Simulation summary

When Cs2PbFeBr6 (Immm) is calculated with r2SCAN+U+rVV10, the Fe-projected spin moment magnitude from a calculation with spin-orbit coupling is 3.61 μ_B.
We ran r2SCAN on Ce3Pt3In2Sn (Amm2) and found that its Ce-projected spin moment magnitude from a calculation with spin-orbit coupling is 0.85 μ_B.
We ran r2SCAN+rVV10 on Cs2HgNpCl6 (Pmmn) and found that its Np-projected spin moment magnitude from a calculation with spin-orbit coupling is 2.72 μ_B and its total spin magnetization with SOC is 2.87 μB per formula unit.
We ran r2SCAN+rVV10 on K2PuI4Br2 (C2/m) and found that its Pu-projected spin moment magnitude from a calculation with spin-orbit coupling is 3.93 μ_B.